DFT results

| Formula | Space group | Functional | Bulk modulus B0 [GPa] |
|---|---|---|---|
| LiAgGa2Se4 | I-4 | r²SCAN | 47 |
| BaMg2Zn | R3m | PBEsol | 25 |
| LaAgSnTe3 | P21/m | r²SCAN+rVV10 | 39 |
| Zr6PtPb2 | P-62m | r²SCAN+rVV10 | 119 |